Simulation summary

Mn-Co-Al compound Mn₂CoAl (space group P4mm); MACE-MPA-0 (machine-learned potential); formation energy: -0.27 eV atom⁻¹
tetrataenite (NiFe), biaxial ε∥ = +0.5%, (110) plane; vdW-DF2 (remark: without LO-TO splitting); highest optical phonon frequency at Γ: 253 1/cm